DFT results

Sr2Cu3O4Br2 (space group I4/mmm) was studied in MACE-MPA-0 (machine-learned potential), where its unit cell volume (22 atoms) equals 421.6 Å³.
trigonal TaVC (space group P3m1) was studied in PBE, where its unit-cell volume equals 37.59 Å³ and its number of atoms in the cell equals 3.
cubic MgRh₂Al (space group Fm3̄m) was studied in r2SCAN, where its cell volume equals 220.5 Å³ and its number of formula units Z equals 4.
YIn2SbO7 (space group Cmcm) was studied in r2SCAN, where its unit cell volume (44 atoms) equals 548.7 Å³.
Within PBEsol, rhombohedral InAl₄P₄Sb (space group R3m) is found to have a cell volume V (hexagonal axes) of 689.6 Å³, a number of formula units Z of 3 and a volume per atom of 22.99 Å³.
Within PBE, orthorhombic PtPd₅Si₃ (space group Amm2) is found to have a unit cell volume of 261.5 Å³ and a number of formula units Z of 2.
Na2SO3 (space group P-3) was studied in optB88-vdW, where its cell volume (12 atoms) equals 157.4 Å³.
Within r2SCAN, rhombohedral Zr₄Al₃C₆ (space group R3m) is found to have a unit cell volume (hexagonal axes) of 494.1 Å³ and a number of atoms in the cell of 39.
RbCrF6 (space group R-3) was studied in MACE-MPA-0+D3(BJ) (machine-learned potential) (remark: doubtful), where its volume of the conventional unit cell (hexagonal axes, 24 atoms) equals 436.4 Å³.
Within r2SCAN+rVV10, orthorhombic Cs₂PdPt₂S₄ (space group Fddd) is found to have a volume of the conventional unit cell (72 atoms) of 1878 Å³.
Within MACE-MPA-0 (machine-learned potential), monoclinic Pb₄TeSO₁₀ (space group Cm) is found to have a volume of the conventional unit cell of 572.7 Å³ and a number of formula units Z of 2.
tetragonal InAl₂As₃ (space group I4̄m2) was studied in TPSS, where its cell volume (Z = 2) equals 300.5 Å³.